- Li3InCl6 in Fmmm: PBEsol ΔHf -1.59 eV/atom